PBEsol run on Y2TiNbGe2 in P-4m2 finished: lowest Γ-point phonon frequency excluding acoustic modes (imaginary reported as negative) = 109.4 1/cm
r²SCAN run on Ta₂NbSi₆ in C222 finished: density of states at the Fermi energy = 0.32 per eV per atom
r2SCAN+rVV10 run on PtZrMoSe₆ in P3m1 finished: enthalpy of formation = -0.78 eV per atom
r²SCAN run on cesium osmiamate (CsOsO₃N) in Pnma, 189Os Mössbauer spectrum finished: Os isomer shift relative to a ¹⁸⁹Ir source = -3.46 mm/s
PBEsol run on SrPb2Br5Cl in Cm finished: bulk modulus K = 11 GPa
r2SCAN+rVV10 run on TiTc(110) on top of PdSe₂(001) finished: shortest film–substrate distance = 2.43 angstrom, interface dipole = -0.0110 eV
r²SCAN run on Zn₃SiAs₄ in Pmn2₁ finished: ω_p = 3.22 eV, root-mean-square Fermi velocity = 4.32 ×10⁵ m/s, ρλ = 22.5 ×10⁻¹⁶ Ω m², plasma frequency along the direction where it is lowest = 2.72 eV, Drude plasma energy (maximum over directions) = 3.56 eV, ρ_0λ along the best axis = 18.3 ×10⁻¹⁶ Ω m²
r²SCAN run on Ti₃Sn₂O₁₀ in Cmm2 finished: m_e*[001] = 0.90 mₑ, electron effective mass along the b axis = 0.95 mₑ, electron effective mass along [100] = 2.5 mₑ
r²SCAN run on Ba₂RuZnN in P4/mmm finished: mean atomic volume = 25.2 Å3/atom
PBEsol run on Sr2FeZnO6 in Fm-3m finished: net spin moment = 0.40 μB/atom
r²SCAN run on Pr₂NCl₃ in Ibam finished: hole effective mass along the c axis = 1.8 mₑ, m_h* along a = 4.8 mₑ, hole effective mass along the b axis = 5.9 mₑ
r²SCAN run on Sc₂Fe₃Al in P6₃/mmc finished: mean atomic volume = 15.3 Å3/atom
r2SCAN+U and HSE06 run on Be3Mn4Ge3O12S in P-43n finished: ε(0) = 6.8
LAK run on RhPd in I4₁/amd finished: density of states within about 0.2 eV of the Fermi energy = 1.625 states/eV per atom, Fermi-surface average of v_F = 3.048 10⁵ m/s
r2SCAN shifted to the HSE06 gap run on RbAc(HF2)2F2 in C2/c finished: refractive index in the long-wavelength limit = 1.48, ion-clamped dielectric constant = 2.19, refractive index n (λ = 589 nm) = 1.49, optical birefringence (λ → ∞) = 0.041, double refraction for 589 nm light = 0.041, Abbe value = 110
phonons alone in r2SCAN, at 300 K run on V₂Ru₂Ge in R-3m finished: mean free path of conduction electrons at 300 K with the r2SCAN meta-GGA = 8.8 nm